Computed values

Q: What does DFT (r2SCAN) give for Hf1 Nb1 Zn4 [F-43m]?
A: The density of states at the Fermi energy is 0.51 per eV per atom.

Q: What does DFT (r2SCAN) give for HfV2Te4 [C2/m] (remark: not the ground state)?
A: The electronic density of states near the Fermi level (within about 0.2 eV) is 0.424 states/eV per atom, the spin polarization near the Fermi level is 18.73 % and the largest on-site spin moment is 2.347 Bohr magnetons.

Q: What does DFT (r2SCAN) give for Sr as a dilute alloying solute in Cr<sub>2</sub>AlC MAX phase [P6<sub>3</sub>/mmc] (remark: it replaces Al)?
A: The enthalpy of solution at saturation is 4.22 eV and the ΔV is 15.7 Å³ per solute atom.

Task: estimate the RPA@r2SCAN result for Cd1 F6 Sn1 [R-3] (remark: doubtful: it includes the strain energy of another functional's geometry).
Answer: ΔH<sub>f</sub> -2.5 eV per atom

Q: What does r2SCAN+rVV10 give for As1 K1 Na2 [Fm-3m]?
A: The bulk modulus is 25 GPa.

Q: What does DFT (r2SCAN) give for Ag12 Al1 Sn3 [P4/mmm]?
A: The λ at the reflectance dip is 480 nm and the reflectance R(λ<sub>dip</sub>) is 56 %.

Task: estimate the r2SCAN+rVV10 with HSE06 band edges result for BP(100) (F-43m) covered by K<sub>3</sub>OI(100) (Pm-3m).
Answer: valence band offset ΔE<sub>v</sub> (positive if lower in BP) 0.353 eV and conduction band offset ΔE<sub>c</sub> (positive if lower in BP) 0.758 eV

Task: estimate the DFT (r2SCAN) result for O41 Sr7 Te12 V4 [P-1].
Answer: single-crystal elastic constant C24 -11.0 GPa, single-crystal elastic constant C25 -5.7 GPa, single-crystal elastic constant C26 1.4 GPa, single-crystal elastic constant C34 -5.8 GPa, single-crystal elastic constant C35 -3.2 GPa and single-crystal elastic constant C36 -1.3 GPa

Task: estimate the r2SCAN+rVV10 result for YSb(100) (Fm-3m) on a Ta<sub>3</sub>Al<sub>2</sub>C(100) (P4<sub>1</sub>32) substrate.
Answer: closest atomic contact across the interface 2.26 Å and contact potential difference (CPD) -0.13 eV

Q: What does r2SCAN+rVV10 give for PtSn(10-10) (P6<sub>3</sub>/mmc) on a TaN(100) (Fm-3m) substrate?
A: The W<sub>sep</sub> is 1.36 J m⁻², the closest atomic contact across the interface is 2.30 Å and the contact potential difference (CPD) is 1.34 eV.

Q: What does DFT (r2SCAN) give for Pd2 Pt5 Zr1 [I4/mmm] (remark: metallic, and in good metals electrons carry most of the heat)?
A: The Wiedemann–Franz estimate of κ<sub>e</sub> at T = 300 K is 28 W m-1 K-1, the K/μ is 3.19, the longitudinal elastic wave velocity (v<sub>l</sub>) is 4.34 km s⁻¹, the transverse speed of sound is 2.04 km s⁻¹, the mean sound speed is 2.29 km s⁻¹, the θ<sub>D</sub> is 273 K and the minimum phonon thermal conductivity is 0.75 W m-1 K-1.

Q: What does DFT (r2SCAN) give for Au2 O4 Sr1 (121) [I4<sub>1</sub>/a] (Au-terminated, with O beneath)?
A: The electron work function is 5.7 eV.

Task: estimate the DFT (r2SCAN) result for Ag1 Al2 Ir2 Mn1 Ti2 [P-4m2].
Answer: ħω_p (intraband, unscreened) 3.12 eV, energy of the lowest plasmon mode 18.15 eV, fraction of incident sunlight absorbed by an opaque specimen 49 %, daylight transmittance of a 10 nm film 16 %, width of the photon-energy range with hyperbolic dispersion 0.00 eV and avg. Im ε<sub>inter</sub> for λ from 800 to 2500 nm 23

Q: What does r2SCAN with HSE06 band edges give for a Mo self-interstitial in Mo1 O12 Y6 [R-3] (remark: further charges may be stable)?
A: The ZPL (e⁻ capture at q = +6) is 1.87 eV and the mean phonon energy of the q → q − 1 electron-capture transition with q = +6 is 60 meV.

Task: estimate the optB88-vdW result for the (010) surface of Ba3Au4Cu2 [C2/m] (9.2 Å film).
Answer: electronic density of states near the Fermi level (within about 0.2 eV) 0.325 states/eV per atom

Q: What does r2SCAN+rVV10 give for Au1 La2 Te1 [Cmcm]?
A: The lanthanum 5d density of states at the Fermi energy per eV per lanthanum atom is 0.95, the lanthanum 4f density of states at the Fermi energy per eV per lanthanum atom is 0.14, the gold 5d density of states at the Fermi energy per eV per gold atom is 0.071, the tellurium 5s density of states at the Fermi energy per eV per tellurium atom is 0.009 and the tellurium 5p density of states at the Fermi energy per eV per tellurium atom is 0.11.